{"compound": "adamite-type Co₂(PO₄)(OH)", "method": "r2SCAN+U", "electron mass (along c) [m_e]": 8.2}
{"compound": "C15H22N2", "space_group": "P21", "method": "r2SCAN+rVV10", "electron mass (along a) [m_e]": 3.8, "electron mass (along b) [m_e]": 13, "electron mass (normal to the ab plane) [m_e]": 37}
{"compound": "Y2ZnS4", "space_group": "Pnma", "method": "DFT (r2SCAN)", "electron mass (along b) [m_e]": 0.38, "electron mass (along a) [m_e]": 1.2, "electron mass (along c) [m_e]": 2.1}
{"compound": "Fe₆O₇F₅", "space_group": "C2, No. 5", "method": "r2SCAN+U", "electron mass (at 2° from [101]) [m_e]": 0.90, "electron mass (along b) [m_e]": 1.4, "electron mass (at 10° from [10−1]) [m_e]": 26}